Calculated properties

Calculations on HfCu<sub>4</sub>Zn<sub>4</sub> (I4/mmm) with r²SCAN yield a DOS at E<sub>F</sub> with SOC of 0.31 per eV per atom and an E<sub>coh</sub> (SOC) of 3.13 eV/atom.

Calculations on SrHgO<sub>2</sub> (R-3m) with r²SCAN yield a root-mean-square displacement of Sr along one axis at 0 K of 0.042 Å, a root-mean-square displacement of Hg along one axis at 0 K of 0.038 Å and a root-mean-square displacement of O along one axis at 0 K of 0.062 Å.

Calculations on K4PoSe (P4/mmm) with HSE06 yield a calculated smallest direct band-gap energy E<sub>g</sub>,dir of 2.45 eV, a calculated fundamental gap including spin–orbit effects of 1.82 eV and a calculated minimum direct band gap with spin-orbit coupling of 1.82 eV.

Calculations on orthorhombic Bi<sub>2</sub>GeO<sub>5</sub> (100) with a C49 HfGe<sub>2</sub> (010) overlayer with r2SCAN+rVV10 yield a minimum distance across the interface d<sub>min</sub> of 2.07 Å and a potential step due to the interface dipole of -1.35 eV.

With r2SCAN+rVV10, we obtain for C<sub>10</sub>H<sub>14</sub> (P2<sub>1</sub>/c) a 44 component of the elastic stiffness tensor in Voigt notation of 5.4 GPa, a 55 component of the elastic stiffness tensor in Voigt notation of 4.4 GPa, a 66 component of the elastic stiffness tensor in Voigt notation of 4.5 GPa, a 15 component of the elastic stiffness tensor in Voigt notation of 0.8 GPa, a 25 component of the elastic stiffness tensor in Voigt notation of 1.0 GPa and a 35 component of the elastic stiffness tensor in Voigt notation of 1.3 GPa.

Calculations on BaPbCdO<sub>2</sub>Cl<sub>2</sub> (Cm) with PBEsol yield a lowest optical-branch frequency at the BZ center (negative for an imaginary mode) of 57.04 cm⁻¹, an average electronic part of the relative permittivity of 4.319 and a long-wavelength index of refraction (isotropic average) of 2.078.

Calculations on TaNb<sub>2</sub>AlB<sub>8</sub> (P6/mmm) with r²SCAN yield an atomic volume of 9 Å³ per atom.

Calculations on Li<sub>2</sub>O (P4<sub>2</sub>/mnm) with LDA yield a m<sub>h</sub>* (harmonic average over directions) of 1.562 m₀, a polycrystalline shear modulus in the Voigt-Reuss-Hill approximation of 32.16 GPa, a Young's modulus E in the Hill approximation of 84.25 GPa, a C11 of 82.11 GPa and a C12 of 77.13 GPa. Experiment gives Li2O (Fm-3m) a Young's modulus of 140 GPa (ceramic).

With HSE06, we obtain for RaYbF<sub>5</sub> (C2/c) a calculated energy gap of 6.5 eV.

Calculations on a neutral O vacancy in Ca2LaRuO6 (Pc) (O-rich) with r²SCAN yield a formation energy of 4.4 eV.

With r²SCAN, we obtain for Ti2Ta2Co (I4/mmm) a free-carrier plasma frequency of 4.87 eV, a Fermi-surface rms average of v<sub>F</sub> of 3.73 ×10⁵ m/s, a ρλ of 8.31 ×10⁻¹⁶ Ω m², a min. plasma freq. of 2.00 eV, a plasma frequency along the direction where it is highest of 5.80 eV and a ρλ along the most favorable axis of 5.95 ×10⁻¹⁶ Ω m².

With r2SCAN+SOC, we obtain for a neutral V vacancy in VW2Si6 (C222) (36-atom cell, from the pure elements) a formation energy of 3.1 eV.

With r²SCAN, we obtain for Y3Mg3PdCuZn (P-6) a g(E<sub>F</sub>) of 0.76 per eV per atom.

With r²SCAN, we obtain for Nb<sub>2</sub>V<sub>5</sub>W<sub>2</sub> (P-1) a total magnetic moment per atom of 0.0 μB/atom.

Calculations on K<sub>6</sub>BeO<sub>4</sub> (P6<sub>3</sub>mc) with HSE06 yield a calculated energy gap of 2.8 eV.

Calculations on Ni alloyed with Al (T = 600 K) with r²SCAN yield a Gibbs free energy of grain boundary segregation of -0.141 eV, a GB segregation energy at the energetically preferred site of -0.189 eV and a solute-induced volume change ΔV per solute atom of 1.79 Å^3.

Calculations on Mg<sub>5</sub>Ti (Pmma) with r²SCAN yield a 44 component of the elastic stiffness tensor in Voigt notation of 54.6 GPa, a 55 component of the elastic stiffness tensor in Voigt notation of 57.4 GPa and a 66 component of the elastic stiffness tensor in Voigt notation of 12.2 GPa.

Calculations on ordered BaTe<sub>0.5</sub>Se<sub>0.375</sub>S<sub>0.125</sub> (R-3m) with r2SCAN+rVV10 yield a shortest Ba–S bond length of 3.29 Å, a shortest Ba–Se bond length of 3.32 Å and a shortest Ba–Te bond length of 3.46 Å.

Calculations on 1L-In2Se3-tet/1L-HfS<sub>2</sub> with r2SCAN+rVV10 yield an interlayer adhesion energy of 12.96 meV Å⁻², an interlayer distance of 3.375 Å and an interface dipole barrier of -0.102 eV.

Calculations on Hf on In's site next to a vacancy of Ga in InGaZnO4 (P2/m) (an ordered alloy) with r²SCAN (remark: Hf_In–v_Ga can rearrange into a lower defect) yield a metastable ε(0/1-) − E<sub>v</sub> of 0.40 eV.

With r2SCAN+rVV10, we obtain for hexagonal AuSn (10-11) with a CsCl-type TiTc (100) overlayer a work of separation W<sub>sep</sub> of 3.86 J/m², a minimum distance across the interface d<sub>min</sub> of 2.69 Å and a Φ(TiTc) − Φ(AuSn) of -0.126 eV.

With r2SCAN+U, we obtain for MnFe4W3O16 (C2) a shear elastic modulus of 69 GPa and an elastic modulus (E) of 183 GPa.

Calculations on La2Rh3Ir3B4 (P2/m) with r²SCAN yield a lanthanum electric field gradient (V<sub>zz</sub>) of 33.9 ×10²¹ V/m², a η<sub>Q</sub>(La) of 0.11, a magnitude of C<sub>Q</sub>(La) of 169 MHz and a highest La NQR frequency of 36.1 MHz.

With r2SCAN+U, we obtain for the (010) low-temperature clinopyroxene LiCrSi<sub>2</sub>O<sub>6</sub> surface (terminated by half a layer of Li<sub>2</sub>O<sub>4</sub>, with CrSi<sub>2</sub>O<sub>2</sub>, O, O, O, O, CrSi<sub>2</sub>O<sub>2</sub> and Li<sub>2</sub>O<sub>4</sub> beneath) a calculated forbidden gap width at the crystal surface of 1.36 eV.

With LDA, we obtain for BaYAg<sub>4</sub> (F-43m) (on the lattice of BaYPt4) a density of electronic states g(E) within roughly 0.2 eV on either side of the Fermi level of 0.776 states/eV per atom.

Calculations on electrons in InAl3As4 (P-43m) with r2SCAN with spin–orbit coupling yield a (S²σ/τ)_max at T = 300 K of 11 ×10¹⁰ W/(m K² s), a (S²σ/τ)_max at T = 600 K of 40 ×10¹⁰ W/(m K² s) and a (S²σ/τ)_max at T = 900 K of 85 ×10¹⁰ W/(m K² s).

Calculations on the interface of C49-TiSi2(131) on Si(111) with HSE06 (remark: an idealized interface; the same calculation in r2SCAN failed its lab check) yield an n-type Schottky barrier Φ<sub>Bn</sub> of 0.89 eV and a p-type SBH of 0.26 eV.

Calculations on Rb3FeCl5 (I422) with r2SCAN+U+rVV10 shifted to the HSE06 gap yield a long-wavelength refractive index of 1.64, an optical permittivity ε<sub>opt</sub> of 2.70, a RI at 589 nm of 1.66, a long-wavelength refractive-index anisotropy of 0.009, a birefringence at a wavelength of 589 nm of 0.010 and an Abbe number (ν<sub>d</sub>) of 41.

With r2SCAN+rVV10, we obtain for BaMn<sub>2</sub>Sb<sub>2</sub> (I4/mmm) a shear elastic modulus of 22.4 GPa, an elastic modulus (E) of 57.2 GPa, a Poisson's ratio σ of 0.27, a theoretical density of 5.91 g/cc, an incompressibility K of 42.1 GPa and an A^U of 0.35.

Calculations on electrons in AgCd<sub>2</sub>GaSe<sub>4</sub> (I-42m) with HSE06 with spin–orbit coupling yield a (S²σ/τ)_max at T = 300 K of 1.4 ×10¹⁰ W/(m K² s), a (S²σ/τ)_max at T = 600 K of 3.7 ×10¹⁰ W/(m K² s) and a (S²σ/τ)_max at T = 900 K of 6.6 ×10¹⁰ W/(m K² s).

With r²SCAN, we obtain for TiNb<sub>14</sub>Sn (P4/mmm) an electron occupation of the 3d subshell per titanium atom of 2.7, a Ti 3d-band center vs. E<sub>F</sub> (occupied states) of -1.22 eV, an electron occupation of the 4d subshell per niobium atom of 4.3, a Nb 4d-band center vs. E<sub>F</sub> (occupied states) of -1.72 eV, an electron occupation of the 5s subshell per tin atom of 1.2 and a Sn 5s-band center vs. E<sub>F</sub> (occupied states) of -8.52 eV.

With r2SCAN+rVV10, we obtain for Rb2AsCl5 (I4mm) a m<sub>n</sub>* parallel to the (001) plane of 1.1 m₀ and an electron effective mass along c of 1.1 m₀.